Formula & Space group & Case & Functional & Remark & Result \\
\hline
Ti2Ga3 on CdSe(0001) & - & - & DFT (r2SCAN) & - & interface energy E_int 0.21 J/m² \\
a-O-Al-Hf (25 at.% Al and 12.5 at.% Hf, balance O) & - & sulfur-for-oxygen substitution, averaged over sites & hybrid DFT (HSE06) & this method missed its lab check; a learned potential made the glass & vertical transition level (+2 → +1) relative to the valence band maximum 5.24 eV; energy separation from the vertical +2 → +1 level up to the conduction band edge 0.52 eV; vertical transition level (+1 → 0) relative to the valence band maximum 3.12 eV; energy separation from the vertical +1 → 0 level up to the conduction band edge 2.61 eV; vertical transition level (0 → +1) relative to the valence band maximum 0.22 eV; energy separation from the vertical 0 → +1 level up to the conduction band edge 5.55 eV \\
Y2AgSi3 & Fmmm & - & DFT (r2SCAN) & - & average Bader volume per Y atom 16.0 Å3; average Bader volume per Ag atom 23.1 Å3; average Bader volume per Si atom 21.4 Å3 \\
Ga4VO8 & C2/m & - & r²SCAN+U & - & bulk modulus B 175 GPa \\
chalcopyrite magnesium germanium phosphide & - & silicon-for-germanium substitution, substitution level 1/10 & DFT (r2SCAN) & - & a-axis length 5.761 Å; lattice parameter c 10.57 Å; ⟨d⟩ from the doped site to its 4 NNs 2.257 Å; relative change in volume per atom -0.558 % \\
CaNi5 & P6/mmm & - & DFT (r2SCAN) & - & saturation magnetic polarisation Js 0.37 T; degree of spin polarisation at the Fermi energy -69 % \\
Li7US6 & R3 & - & r²SCAN shifted to the HSE06 gap & - & lowest photon energy with direct absorption coefficient α_dir ≥ 1 μm⁻¹ 3.61 eV; computed absorption edge offset above Eg 0.64 eV; lowest photon energy with direct absorption coefficient α_dir ≥ 10 μm⁻¹ 3.68 eV; α_direct at λ = 589 nm 0.00 per μm; ideal solar cell efficiency η (thickness L = 0.5 μm, direct absorption) 1.4 % \\
aluminum arsenate (AlAsO4) & I-4 & - & derived from diffusion Monte Carlo on cohesion (with LDA's fixed nodes) and from the RPA on formation and cohesion (on r²SCAN's orbitals) & - & amount by which the random phase approximation underestimates the cohesive energy 0.27 eV/atom \\
ScPd6Ag & P4/mmm & - & DFT (r2SCAN) & - & ΔEf -0.45 eV/atom \\
Sc5Au2 & Ibam & - & DFT (r2SCAN) & - & ΔEf -0.54 eV/atom \\
LaYCo2Sn2C & Cm & - & DFT (r2SCAN) & metallic, and in good metals electrons carry most of the heat & bulk modulus divided by modulus of rigidity 2.33; speed of sound (longitudinal) 4.57 km s⁻¹; shear wave velocity 2.39 km s⁻¹; average acoustic velocity 2.67 km s⁻¹; Debye temp. 294 K; amorphous limit of the lattice thermal conductivity 0.71 W/(m K) \\
zirconium tritelluride (ZrTe3) & Cmcm & - & r²SCAN+rVV10 & - & Drude plasma energy ħΩ_p 3.30 eV; square root of the mean-square Fermi velocity 6.89 ×10⁵ m/s; product of electrical resistivity ρ and carrier mean free path λ 35.1 ×10⁻¹⁶ Ω m²; minimum plasma frequency 0.78 eV; largest principal plasma frequency 5.14 eV; ρ0λ along the best axis 16.8 ×10⁻¹⁶ Ω m² \\
Ba3Rh7Zn2 & R-3m & - & DFT (r2SCAN) & - & principal EFG component Vzz at the Zn site -8.17 ×10²¹ V/m²; EFG asymmetry parameter η at the Zn site 0.00; magnitude of e²qQ/h at the Zn site 24.1 MHz; highest NQR transition frequency for Zn 7.23 MHz \\
CoPuF6 & R-3 & - & r²SCAN+U & - & minimum cobalt–fluorine bond distance d_min 2.03 Å; minimum plutonium–fluorine bond distance d_min 2.17 Å \\
selenium monosulfide (SeS) & P1 & holes & HSE06+SOC & - & Seebeck coefficient S at T = 300 K and doping concentration 1e+18 cm⁻³ 555 μV K⁻¹; Seebeck coefficient S at T = 300 K and doping concentration 1e+19 cm⁻³ 358 μV K⁻¹; Seebeck coefficient S at T = 300 K and doping concentration 1e+20 cm⁻³ 172 μV K⁻¹; Seebeck coefficient S at T = 300 K and doping concentration 1e+21 cm⁻³ 57 μV K⁻¹ \\
Sr7Cu8ZnO16 & Cm & - & r²SCAN+U & - & magnetic moment 0.00 μB per atom \\
HfNiP & P-6m2 & - & DFT (r2SCAN) & - & basal-plane ρe-ph at 300 K 43.93 μΩ-cm; 300 K lattice-scattering resistivity along c 47.54 μΩ-cm; EPC constant λ 0.822; electronic MFP λe (T = 300 K) 3.204 nm \\
Cs3VCl7 & P4/mbm & - & r²SCAN+U+rVV10 & - & E_above_hull 31 meV atom⁻¹; crystallographic density Dx 3.37 g/cc \\
KNbO3/LaAl0.25Sc0.75O3 on K0.5Na0.5TaO3(001) & - & - & a dielectric-dependent hybrid+SOC & this method failed a lab check: barrier for electrons & band offset CBM(LaAl0.25Sc0.75O3) − CBM(KNbO3) 3.352 eV \\
double perovskite BaLaMn2O6(101) slab & - & terminated by a half layer of BaO over MnO2 & DFT (r2SCAN) & - & site-projected magnetic moment of the outermost Mn atoms 3.09 μ_B \\
SrSnOTe & Pnma & - & r²SCAN+rVV10 & - & pressure derivative of the band gap 109 meV/GPa; computed change in band gap per unit volumetric strain -3.16 eV; computed slope of the minimum direct gap vs. ln(V/V0) -2.56 eV; bulk modulus −V(∂P/∂V) 29.1 GPa \\
ordered ZnSnSb0.5P1.5 & C2 & holes & HSE06+SOC & - & Seebeck coefficient S at T = 900 K and doping concentration 1e+18 cm⁻³ 598 μV K⁻¹; Seebeck coefficient S at T = 900 K and doping concentration 1e+19 cm⁻³ 408 μV K⁻¹; Seebeck coefficient S at T = 900 K and doping concentration 1e+20 cm⁻³ 232 μV K⁻¹; Seebeck coefficient S at T = 900 K and doping concentration 1e+21 cm⁻³ 104 μV K⁻¹ \\
gamma-Y2Si2O7 & P21/c & - & DFT (r2SCAN) & - & specific heat (300 K) 0.545 J/g·K \\
YCuGa & Pnma & - & DFT (r2SCAN) & - & bulk modulus B 87 GPa \\
β-RuP4 & P-1 & - & the Bethe-Salpeter equation for an X-ray absorption spectrum (on r²SCAN's bands) & at one of P's 6 sites & Bethe–Salpeter P 1s photoabsorption cross section at the lowest-energy peak 0.40 Mb \\
ZrNbSi & Pnma & - & DFT (r2SCAN) & - & mean atomic volume 18.1 Å3/atom \\
SrAl4Sb2O12 & I4/m & at 300 K & DFT (r2SCAN) & - & 50% quantile of the κL-weighted phonon frequency distribution 72 1/cm; 90% quantile of the κL-weighted phonon frequency distribution 327 1/cm \\
KNa2TlI4 & P2/m & - & r²SCAN+rVV10 & - & ΔEf -1.33 eV/atom \\
Ba2Zn3As2O2 & I4/mmm & holes & r²SCAN+SOC & The undoped crystal's own electrons and holes change the coefficient by 10 μV/K or more up to 10¹⁸ per cm³ at 600 K and up to 10¹⁹ at 900 K, and the second set's often at heavier doping and lower temperature too. Those values, of which some even have their sign reversed, hang on the gap, and on giving electrons and holes the same relaxation time. r2SCAN usually makes a gap too narrow. HSE06 gives these bands a gap of 0.96 eV & peak relaxation-time-normalized power factor at 300 K with S at least 100 μV K⁻¹ in absolute value 5.9 ×10¹⁰ W/(m K² s) \\
Ca2LaCu2GaO7 & Ima2 & - & DFT (r2SCAN) & - & Néel transition temperature 209 K; mean-field transition temperature TMF 368 K; Weiss constant θ -305 K \\
full-Heusler Sr2AuBi(110) slab & - & thickness t = 13.9 Å & hybrid DFT (HSE06) & - & average nearest-neighbor distance 3.354 Å; film thickness measured between the outermost atomic centers 11.47 Å; separation of the closest pair of atoms 3.260 Å \\
FeNi6Sb & P-6m2 & - & DFT (r2SCAN) & - & Ni–Ni nearest-neighbor distance 2.44 Å; minimum iron–nickel bond distance d_min 2.55 Å; minimum nickel–antimony bond distance d_min 2.56 Å \\